Crystal  Space group  Method  Average Bader volume per Zr atom [Å^3]  Average Bader volume per Ti atom [Å^3]  Average Bader volume per Te atom [Å^3]
TeTi2Zr  Cmcm, #63  r²SCAN  18.9  15.9  29.1